First-principles data

When V5CuK4O15Cl [P4] is calculated with r2SCAN, the magnetic moment is 1.00 μB/formula unit.
We ran optB86b-vdW on GaPtSr2 [R3m] and found that its total magnetic moment per formula unit is 0.00 μB.
We ran HSE06 on Ca6SeS5 [C2/m] and found that its magnetic moment is 0.00 μB/formula unit.
When Mg4BaGe3 [P4/mmm] is calculated with r2SCAN+rVV10, the total spin moment per formula unit is 0.00 μB.
When In2Si5N8 [Pmn2_1] is calculated with r2SCAN, the total spin moment per formula unit is 0.00 μB.
We ran r2SCAN on Pb4Pt3Pd [P-62m] and found that its total spin moment is 0.00 μB/formula unit.
We ran r2SCAN+rVV10 on PdSeS [Pc] and found that its net moment is 0.00 μB/formula unit.
We ran r2SCAN on CaCu5-type LaNi5 [P6/mmm] and found that its net magnetic moment is 1.67 μB per formula unit.
When Hf2Cs2O5 [Fddd] is calculated with PBE, the net moment is 0.00 μB/formula unit.
We ran r2SCAN on PuPa2Ce3P6 [C2/m] and found that its total magnetic moment is 0.00 μB per formula unit.
When Zr2TiCr2N5 [R3m] is calculated with PBEsol (remark: another spin order may be lower), the net moment is 3.92 μB/formula unit.
We ran PBE on Rh2CeSi2 [I4/mmm] and found that its net moment is 0.59 μB/formula unit.